DFT results

[MACE-MPA-0+D3(BJ) (machine-learned potential)] chalcopyrite CuGaS2 in I-42d: cell volume = 295.5 Å³, number of atoms in the cell = 16
[DFT-PBEsol] magnesium oxide: unit cell volume = 74.60 Å³, number of atoms in the cell = 8